At the LDA level, half-Heusler HfPtGe (space group F-43m) (+3.6% uniaxial strain along [001]) shows an energy relative to the unstrained cell of 9.186 meV/atom and a uniaxial stress, positive in tension of 4.432 GPa.
At the r2SCAN with HSE06 band edges level, a H_i center in Bi2S6O21 (space group #2) shows a transition level above valence band (+1/-1) of 3.23 eV and a transition level below conduction band (+1/-1) of 2.72 eV.
According to SCAN+rVV10, TiGa(0 0 1) (space group #141) (19.2-Å-thick slab) has a density of states within about 0.2 eV of the Fermi level of 0.658 states/eV per atom.
At the PBEsol+DMFT level, Mg2Sc2Co (space group I4/mmm) shows a computed band gap of 0.00 eV.
According to r²SCAN, Zr2CrPt9 (space group #123) has a magnetic moment of 0.28 μB/atom.
According to r2SCAN+rVV10, Cs2Mo3As3 (space group P-6m2) has a mean Bader basin volume (Cs) of 39.5 Å³, a mean Bader basin volume (Mo) of 15.4 Å³ and a mean Bader basin volume (As) of 32.3 Å³.
According to r2SCAN+rVV10, Cmmm Nb5B6(010) on a F-43m aluminum arsenide (110) substrate has a shortest distance across of 2.56 Å and an interface dipole of -0.536 eV.
At the r2SCAN+U shifted to the HSE06 gap level, TiTa2O6 (space group #12) shows an onset of direct absorption at 10 per μm of 1.47 eV and an efficiency of an ideal solar cell 0.5 μm thick by direct absorption of 22.2 %.
At the r2SCAN+SOC level, ScCoNi (space group Imma) shows an orbital moments (spins along c, Co) of 0.062 μB, an orbital moments (spins along c, Ni) of 0.018 μB, an orbital moments (spins along b, Sc) of -0.003 μB, an orbital moments (spins along b, Co) of 0.064 μB and an orbital moments (spins along b, Ni) of 0.014 μB.
According to GGA-PBEsol, Nb4CuSn (space group I422) has a density of states within about 0.2 eV of the Fermi level of 0.804 states/eV per atom, a shear modulus (Hill average) of 80.70 GPa, a Young's modulus (Hill average) of 210.2 GPa, an elastic constant C11 of 258.4 GPa, an elastic constant C12 of 146.4 GPa and an elastic constant C13 of 122.8 GPa.
At the r²SCAN level, NbRhGe (space group #216) shows a mean longitudinal polar phonon of 36 meV.
At the r2SCAN+rVV10 level, IrO(Se2O5)(SeO3) (space group #9) shows a formation energy of -0.64 eV/atom.